PET-MAD-S 1.6 (machine-learned potential) gives monoclinic SnGe5S2Se4 [C2/m] a ΔE_f of -0.20 eV atom⁻¹.

SevenNet-l3i5 (machine-learned potential) gives Ti6O [P-31m] (+2% biaxial strain in the (11-20) plane) a min. optical phonon freq. at Γ (imag. as negative) of 125.4 1/cm.